DFT results

Formula; Space group; System; Method; Remark; Result
orthorhombic ScHf3N4 (scandium hafnium nitride); Cmmm; spin-orbit: if heavy; the bands' velocities (r²SCAN, with PBEsol's spin-orbit correction); -; bare plasma frequency from the r2SCAN functional, after any correction for spin-orbit effects 7.41 eV
HgPbS; Pmn21; -; r2SCAN; -; hole eff. mass (directional harmonic avg.) 0.317 m_e
monoclinic Mg3Al14O24 (magnesium aluminum oxide); Cm; (0 0 1) facet; r²SCAN+rVV10; -; "surface electron affinity (semilocal DFT) 1.51 eV; surface ionisation potential from a semi-local functional 6.90 eV"
monoclinic CdGeAsP; Cc; -; r²SCAN+SOC; -; "depth of the split-off band below the valence-band maximum 0.20 eV; SOC-induced valence-band spin splitting 8 meV; valence-band spin-splitting strength αv 0.44 eV Å; conduction-band spin splitting 0.00 meV; k-linear conduction-band spin-splitting coefficient 0.34 eV Å"
rhombohedral Li15Ta16O48 (lithium tantalum oxide); R3; -; r2SCAN; -; "D(EF) with spin-orbit interaction 0.18 per eV per atom; E_coh (SOC) 6.46 eV atom⁻¹"
tetragonal BaNi2Sn2O7 (barium nickel tin oxide); I4/mmm; -; r²SCAN+U; without LO-TO splitting; highest phonon wavenumber at q = 0 (without LO–TO splitting) 732 cm-1
cubic Y6Mg23S (yttrium magnesium sulfide); Fm-3m; -; r2SCAN; -; "imaginary part of the dielectric constant due to interband transitions at 0.5 eV 72; imaginary part of the dielectric constant due to interband transitions at 0.75 eV 75; imaginary part of the dielectric constant due to interband transitions at 1 eV 63; imaginary part of the dielectric constant due to interband transitions at 1.25 eV 44; imaginary part of the dielectric constant due to interband transitions at 1.5 eV 27; imaginary part of the dielectric constant due to interband transitions at 2 eV 21"
cubic Rb3IrH6 (rubidium iridium hydride); Fm-3m; -; r2SCAN; -; enthalpy of formation -0.44 eV atom⁻¹